DFT results

compound & symmetry & theory & result \\
\hline
Ca3NiPd6Pt2 intermetallic & R-3m, #166 & r2SCAN & Ni 3d electron count per atom (filled states) 8.8; nickel 3d band centre (filled states only, Fermi level at zero) -1.75 eV; Pd 4d electron count per atom (filled states) 9.4; palladium 4d band centre (filled states only, Fermi level at zero) -2.81 eV; Pt 5d electron count per atom (filled states) 9.3; platinum 5d band centre (filled states only, Fermi level at zero) -2.34 eV \\
Sn4PbS2Se3 & Imm2, #44 & PET-OMat-S (machine-learned potential) & softest optical mode frequency at q = 0 (negative if unstable) -70.03 cm⁻¹ \\